Computed values

CaAgZn (space group C2/m) by r²SCAN => bulk elastic modulus 53 GPa
BaSr2Ga2Sn2 (space group Immm) by r²SCAN => g(EF) 0.28 per eV per atom